{"compound": "CoNiCuAl2", "space_group": "#156", "method": "r²SCAN-L", "atomic volume [Å³ per atom]": 13.1}
{"compound": "Sc2CoNiAl", "space_group": "#44", "method": "r²SCAN", "scandium electric field gradient (Vzz) [×10²¹ V/m²]": -2.18, "EFG asymmetry (Sc)": 0.58, "Sc quadrupolar coupling constant CQ (absolute value) [MHz]": 11.6, "highest ν_NQR(Sc) [MHz]": 2.40, "cobalt electric field gradient (Vzz) [×10²¹ V/m²]": 3.89, "EFG asymmetry (Co)": 0.60}
{"compound": "Sc3MgAu2", "space_group": "#26", "method": "r²SCAN", "spectral reflectance R(λ) at 450 nm [%]": 48, "spectral reflectance R(λ) at 550 nm [%]": 45, "spectral reflectance R(λ) at 633 nm [%]": 48, "spectral reflectance R(λ) at 650 nm [%]": 49}
{"compound": "Pt2ZrSi", "space_group": "Cmcm", "method": "r²SCAN", "lightness (L*)": 78, "a* coordinate in CIELAB color space": -2, "yellowness (b*)": 1, "chroma in the CIE L*a*b* colour space": 2}